Simulation summary

r2SCAN gives Tl3B3S10(101) (P-1, triclinic) (terminated by Tl over 2 Tl, from the bulk band edges) an E_vac − E_CBM of 2.99 eV. r²SCAN shifted to the HSE06 gap predicts that barium bismuth oxyborate (BaBiBO4) (P2_1/m, monoclinic) has a n∞ of 2.00, an optical dielectric constant of 4.01, a real refractive index (589 nm) of 2.05, a birefringence in the long-wavelength limit of 0.041, a birefringence value (Δn) at λ = 589 nm of 0.048 and an Abbe value of 27. r²SCAN+U predicts that CaV5O7 (P2_1, monoclinic) has a crystallographic density Dx of 5.00 g/cm3 and an E_compound − E_competing phases of 17 meV per atom. r²SCAN+D3(BJ) gives Ga2Al4N5As (Cm, monoclinic) a density of states within about 0.4 eV of the Fermi energy of 0.031 states/eV per atom. r²SCAN+rVV10 predicts that Pm-3m LaB6(111) on Im-3m W(111) has an ideal work of separation (W_sep) of 3.00 J m⁻², a shortest distance across the interface of 2.05 Å and a ΔΦ (film relative to the substrate) of -0.425 eV. r²SCAN+SOC gives negative charge carriers (e⁻) in luzonite-type InGa3As4 (remark: The undoped crystal's own electrons and holes change the coefficient by 10 μV/K or more up to 10¹⁸ per cm³ at 900 K, and the second set's often at heavier doping and lower temperature too. Those values hang on the gap, and on giving electrons and holes the same relaxation time. r2SCAN usually makes a gap too narrow. HSE06 gives these bands a gap of 0.89 eV) a thermopower S with 1e+18 carriers/cm³ at 900 K of -247 uV/K and a thermopower S with 1e+19 carriers/cm³ at 900 K of -135 uV/K. r2SCAN predicts that Sr2AgAu3Al4 (P-4m2, tetragonal) has an interband ε2 at 3 eV of 6.3 and an interband ε2 at 5 eV of 5.7. HSE06 gives a substitutional lithium impurity at the magnesium site in BaMg2Bi2 (P-3m1, trigonal) a (0/1−) acceptor level above the valence band of 0.02 eV and a (0/1−) acceptor level below the conduction band of 1.10 eV.